First-principles data

With DFT (r2SCAN), we obtain for Hf2PtH2 [I4/mmm] an average volume per atom of 12.5 Å^3/atom. With r2SCAN+rVV10, we obtain for AcThTe6 [Amm2] a heat of formation of -1.20 eV/atom.